First-principles data

At the r²SCAN level, LiCa2HgF8 (P-1) shows a net magnetic moment μ of 0.08 Bohr magnetons per atom. At the HSE06 (on a learned potential's structures, which DFT didn't relax again where its forces were small, with any size correction from that potential's own relaxations, and in HSE06's lattice) level, orthorhombic lanthanum dititanate (Cmc21, No. 36) (remark: here with no correction for the supercell's size) shows an Em(V_O) for 3D percolation (HSE06) of 1.77 eV. At the r²SCAN level, AuCoTi4 (P4/mmm, No. 123) shows a net magnetic moment μ of 0.08 Bohr magnetons per atom. At the r2SCAN with HSE06 band edges level, a Ga-on-Ag antisite defect in chalcopyrite silver gallium diselenide (I-42d, No. 122) (remark: further charges may be stable) shows a ZPL position for hole capture by a center of charge +1 of 0.97 eV, a lattice relaxation energy for hole capture by the +1 charge state of 0.42 eV, a mean phonon energy ħω for hole capture at q = +1 of 18 meV, a HR factor S, lower limit (h⁺ capture, charge state +1) of 22.6, a classical hole capture barrier (q = +1) of 0.18 eV and a peak emission energy Eem for hole capture at charge +1 (if radiative) of 0.56 eV.